crystal, space group, functional, result
SrAgZn, P-6m2, r²SCAN, unit cell volume 77.85 Å³; number of formula units Z 1; volume per atom 25.95 Å³
CaMn2Ga2, I4/mmm, GGA-PBE, unit cell volume (10 atoms) 184.2 Å³; volume per atom 18.42 Å³
orthorhombic Ge4ScTi, "Amm2, #38", r²SCAN, unit cell volume (Z = 2) 206.3 Å³
monoclinic S2Te2WZr, "Pm, #6", PBE+D3(BJ), unit cell volume (Z = 2) 280.9 Å³
monoclinic InN6Sc5, "P2/m, #10", MACE-MPA-0 (machine-learned potential), unit cell volume (Z = 1) 140.3 Å³
rock-salt ZrN, Fm-3m, r²SCAN, unit cell volume 96.48 Å³; number of formula units Z 4
Y2GaAl, P4/mmm, GGA-PBEsol, unit cell volume 89.07 Å³; number of formula units Z 1
Ca2NiTeO6, P21/c, r²SCAN, unit cell volume (Z = 2) 231.6 Å³
rhombohedral RhTe2, "R-3m, #166", r²SCAN, unit cell volume (hexagonal axes) 237.8 Å³; number of formula units Z 3
orthorhombic AsBeGeP, "I212121, #24", PET-OMAD-S (machine-learned potential), unit cell volume (16 atoms) 294.0 Å³; volume per atom 18.37 Å³
tetragonal Al3Rh4Ti, "P4/mmm, #123", r²SCAN, unit cell volume 108.9 Å³; number of formula units Z 1; volume per atom 13.61 Å³
hexagonal AlGaN2Sc4, "P-6m2, #187", GGA-PBEsol, unit cell volume 124.9 Å³; number of formula units Z 1